## FRb₃Te in No. 221
PBEsol results
volume of the unit cell (5 atoms): 163.9 Å³
volume per atom: 32.78 Å³

## ThCr2Si2-type Co₂LaP₂ in No. 139
MACE-MPA-0 (machine-learned potential) results
conventional cell volume (Z = 2): 160.3 Å³

## O₆SnSr₂Ti in No. 38
PBE results
volume of the unit cell (Z = 2): 264.1 Å³

## Ag₄FeLu₅ in No. 123
PBEsol results
cell volume V (Z = 1): 205.2 Å³